r2SCAN+rVV10 with independent particles and HSE06's gap, where absorption reaches 1 per μm run on Na4P2Se6 (Cmce) (remark: by direct transitions alone, 0.20 eV above the indirect gap) finished: photon energy at which absorption reaches 1 per μm = 3.12 eV
Boltzmann equation in PET-MAD, on a structure that the potential relaxed and DFT didn't run on orthorhombic TiPN3 (#38), temperature: 300 finished: share of the lattice thermal conductivity that is tunnelling between modes at 300 K by the Boltzmann equation in a learned potential = 1 %, share of the heat-carrying phonons' scattering that is by four-phonon collisions at 300 K by the Boltzmann equation in a learned potential = 8 %, free path beyond which half of the heat is carried at 300 K by the Boltzmann equation in a learned potential = 24.3 nm